{"formula": "BaRh2Ga3", "sg": "P6/mmm", "xc": "DFT (PBEsol)", "lowest Γ-point phonon frequency excluding acoustic modes (imaginary reported as negative) [cm^-1]": 30.92}